DFT results

Q: What does r²SCAN give for Zr₆TiAl₅ [Immm]?
A: The energy above hull (E_hull) is 91 meV atom⁻¹, the E_coh per atom is 5.13 eV per atom, the total density of states (TDOS) at EF is 0.69 per eV per atom, the unrenormalised electronic heat capacity coefficient is 19.4 mJ/(mol K²) and the mass density is 5.20 g/cc.

Task: estimate the r²SCAN result for Sc2Te [Pnma].
Answer: energy above hull (E_hull) 0.0 meV atom⁻¹, E_coh per atom 4.37 eV per atom, total density of states (TDOS) at EF 0.80 per eV per atom, unrenormalised electronic heat capacity coefficient 5.67 mJ/(mol K²), mass density 5.08 g/cc and SOC-corrected formation energy -0.917 eV per atom

Task: estimate the r²SCAN result for La₂Fe₂₅P₁₂ [Pbam].
Answer: energy above hull (E_hull) 44 meV atom⁻¹, E_coh per atom 4.64 eV per atom, total density of states (TDOS) at EF 0.47 per eV per atom, unrenormalised electronic heat capacity coefficient 42.9 mJ/(mol K²) and mass density 6.95 g/cc

Q: What does r²SCAN give for AgAu₂ [Cmcm]?
A: The energy above hull (E_hull) is 3 meV atom⁻¹, the E_coh per atom is 3.30 eV per atom, the total density of states (TDOS) at EF is 0.25 per eV per atom, the unrenormalised electronic heat capacity coefficient is 1.74 mJ/(mol K²), the mass density is 15.94 g/cc and the SOC-corrected formation energy is -0.060 eV per atom.

Q: What does r²SCAN give for Sc₂CuSi₂ [C2/m]?
A: The energy above hull (E_hull) is 21 meV atom⁻¹, the E_coh per atom is 5.00 eV per atom, the total density of states (TDOS) at EF is 0.55 per eV per atom, the unrenormalised electronic heat capacity coefficient is 6.55 mJ/(mol K²) and the mass density is 4.21 g/cc.

Task: estimate the r²SCAN result for CaRuPd₂Ga₄ [R3̄m].
Answer: energy above hull (E_hull) 96 meV atom⁻¹, E_coh per atom 4.04 eV per atom, total density of states (TDOS) at EF 0.31 per eV per atom, unrenormalised electronic heat capacity coefficient 5.76 mJ/(mol K²) and mass density 7.57 g/cc

Q: What does r²SCAN give for Mg₈RuPd₂ [Immm]?
A: The energy above hull (E_hull) is 53 meV atom⁻¹, the E_coh per atom is 2.85 eV per atom, the total density of states (TDOS) at EF is 0.41 per eV per atom, the unrenormalised electronic heat capacity coefficient is 10.8 mJ/(mol K²) and the mass density is 4.24 g/cc.

Task: estimate the r²SCAN result for Na2MgPdH6 [P4/mmm].
Answer: energy above hull (E_hull) 32 meV atom⁻¹, E_coh per atom 2.47 eV per atom, total density of states (TDOS) at EF 0.07 per eV per atom, unrenormalised electronic heat capacity coefficient 1.8 mJ/(mol K²) and mass density 2.97 g/cc

Q: What does r²SCAN give for HfPtIn [P6̄2m]?
A: The energy above hull (E_hull) is 15 meV atom⁻¹, the E_coh per atom is 5.66 eV per atom, the total density of states (TDOS) at EF is 0.21 per eV per atom, the unrenormalised electronic heat capacity coefficient is 1.50 mJ/(mol K²), the mass density is 14.08 g/cc and the SOC-corrected formation energy is -0.849 eV per atom.

Task: estimate the r²SCAN result for Co₆CuGa₅ [Immm].
Answer: energy above hull (E_hull) 41 meV atom⁻¹, E_coh per atom 3.99 eV per atom, total density of states (TDOS) at EF 0.37 per eV per atom, unrenormalised electronic heat capacity coefficient 10.4 mJ/(mol K²) and mass density 9.11 g/cc

Q: What does r²SCAN give for RuIrGaAl [Pmmm]?
A: The energy above hull (E_hull) is 24 meV atom⁻¹, the E_coh per atom is 5.66 eV per atom, the total density of states (TDOS) at EF is 0.29 per eV per atom, the unrenormalised electronic heat capacity coefficient is 2.72 mJ/(mol K²), the mass density is 12.05 g/cc and the SOC-corrected formation energy is -0.678 eV per atom.

Q: What does r²SCAN give for Mn₃CoRh₁₂ [P4/mmm]?
A: The energy above hull (E_hull) is 17 meV atom⁻¹, the E_coh per atom is 5.14 eV per atom, the total density of states (TDOS) at EF is 1.00 per eV per atom, the unrenormalised electronic heat capacity coefficient is 37.9 mJ/(mol K²) and the mass density is 11.14 g/cc.